Crystal & Space group & Case & observed & Theory & Remark & Result \\
\hline
hexagonal Zn(0001) on orthorhombic CoAsS(010) & - & - & - & r²SCAN+rVV10 & this method failed a lab check: work of separation & ideal work of separation (W_sep) 0.78 J/m^2 \\
cubic BP & - & - & band gap 2.0 eV (298 K) & HSE & - & calculated band gap 2.0 eV \\
Mg3TiTa3N8 & R-3m & neutral Ta-on-Mg antisite, 30-atom cell & - & HSE & doubtful: the average over energy may be far from the value at the Fermi level itself, and can even change the other way & D(E) averaged from about 0.4 eV below to about 0.4 eV above E_F 0.178 states/eV per atom \\
Y2Pt2Te5 & P21/m & - & - & r²SCAN+rVV10 & - & formation energy -1.0 eV/atom \\
Ag3MnO4 & C2/m & - & - & HSE & - & magnitude of the largest Mn magnetic moment within atomic spheres 2.72 μ_B; magnitude of the largest O magnetic moment within atomic spheres 0.27 μ_B; magnitude of the largest Ag magnetic moment within atomic spheres 0.21 μ_B \\
GaSiO3 & P-31m & temperature: 300 & - & Boltzmann equation in PET-MAD, on a structure that the potential relaxed and DFT didn't & - & coherence fraction κ_C/κ_L at 300 K (MLIP, BTE) 1.52 %; Γ_4ph/Γ_total of heat-carrying modes (300 K, BTE, ML potential) 2.1 %; phonon mean-free-path at a normalised accumulated thermal conductivity of 0.5 at 300 K (Peierls–Boltzmann equation, ML interatomic potential) 213.0 nm; MLIP lattice thermal conductivity in the a direction at 300 K from the phonon BTE 41.33 W/(m·K); MLIP-based phonon thermal conductivity in the b direction at 300 K from Boltzmann transport theory 41.33 W/(m·K); κ_L along c at 300 K (MLIP-BTE) 24.47 W/(m·K) \\
AgInGeSe4 & I-4 & 600 K & - & r²SCAN+rVV10 & - & single-grain lattice thermal conductivity κ_l (a axis, 100 nm grain) 0.55 W/(m·K); κ_L along b in a single 100 nm grain 0.55 W/(m·K); c-axis lattice thermal conductivity of a single 100 nm grain 0.68 W/(m·K) \\
Rb2Tl2PoO6 & C2/m & - & - & r²SCAN & - & effective mass of holes at 7° to the bc-plane normal 7.0 m_e; effective hole mass parallel to b 8.5 m_e; hole eff. mass (7° from c) 42 m_e \\
K2PuI4Cl2 & C2/m & - & - & HSE & - & calculated smallest direct gap 1.47 eV \\
AgUBr5 & C2/c & - & - & r²SCAN+rVV10 shifted to the HSE06 gap & - & refractive index at 589 nm in a direction 33° from the a axis 1.93; real part of the refractive index for E ∥ b at 589 nm 2.03; principal refractive index at 589 nm (axis inclined 53° to c) 2.05 \\
Cs3Sn2GeBr9 & P-3m1 & 119Sn Mössbauer spectrum & - & r²SCAN+rVV10 & - & Sn isomer shift δ (vs. CaSnO3 or SnO2) 3.97 mm/s; Sn quadrupole splitting 0.01 mm/s; main component V_zz of the EFG tensor at Sn -0.091 ×10²¹ V/m²; tin electric field gradient (EFG) asymmetry parameter 0.00 \\
CoNi2Ga & P4/mmm & -3% uniaxial deformation along [001] & - & r²SCAN & - & D(E) averaged from about 0.2 eV below to about 0.2 eV above E_F 0.600 states/eV per atom; ⟨v_F⟩ 2.854 10⁵ m/s; spin polarisation in the vicinity of the Fermi level -62.94 %; largest single-site spin moment (m_max) 1.798 μ_B; strain-induced change in total energy 4.349 meV per atom; uniaxial stress (tension positive) -3.773 GPa \\
Na3HF2 & P-3m1 & - & - & r²SCAN & - & lowest zone-center optical phonon frequency (negative if imaginary) 122.5 1/cm \\
Ca2PbNpO6 & R3 & - & - & r²SCAN & - & formation energy -2.8 eV/atom \\
Li8N2Te & I4_1md & C_{N} center & - & r²SCAN with HSE06 band edges & - & zero-phonon line (ZPL) for hole capture at q = -1 1.96 eV; E_rel (h⁺ capture at q = -1) 0.56 eV; avg. phonon energy (h⁺ capture at q = -1) 66 meV; HR factor S, lower limit (h⁺ capture, charge state -1) 8.6; classical NMP hole-capture barrier (initial charge state -1) 0.86 eV; peak emission energy E_em for hole capture at charge -1 (if radiative) 1.39 eV \\
Ni3AuZn2 & P4/mmm & - & - & r²SCAN & - & elastic modulus c11 209 GPa; elastic modulus c12 148 GPa; elastic modulus c13 171 GPa; elastic modulus c33 187 GPa; elastic modulus c44 110 GPa; elastic modulus c66 97.3 GPa \\
Co7B3 & P6_3mc & - & - & r²SCAN+SOC & - & magnetic hardness parameter 0.43; BH_max limit 283 kJ/m³; spin magnetisation 1.23 T \\
Ti2Ni3Zn2 & R-3m & - & - & r²SCAN & - & local magnetic moment on Ti 0.12 μ_B \\
Mn2As & P4/nmm & +3% uniaxial strain along [100] & - & GGA-PBEsol & - & lowest zone-center optical phonon frequency (negative if imaginary) 56.24 1/cm \\
Hg4GeSTe4 & I4mm & - & - & optB88-vdW & - & calculated band gap 0.0 eV \\
Sc3GeS2 & C2/m & - & - & r²SCAN & - & magnetic moment per atom 0.0 μ_B/atom \\
SrZnCdF6 & P312 & (0001) biaxial strain, ε = -1% & - & LDA & - & calculated lowest direct band-gap energy E_dir 4.183 eV \\
AuCuAl2Se4 & I-4 & - & - & r²SCAN & - & lowest zone-center optical phonon frequency (negative if imaginary) 16.92 1/cm \\
K3PuO4(OH)2·2H2O & P2_1/c & - & - & r²SCAN+U & - & K 3p PDOS per atom integrated over occupied states 6.0; centroid of the occupied K 3p PDOS (E_VBM = 0) -11.64 eV; Pu 6d PDOS per atom integrated over occupied states 1.7; centroid of the occupied Pu 6d PDOS (E_VBM = 0) -2.96 eV; Pu 5f PDOS per atom integrated over occupied states 4.8; centroid of the occupied Pu 5f PDOS (E_VBM = 0) -1.51 eV \\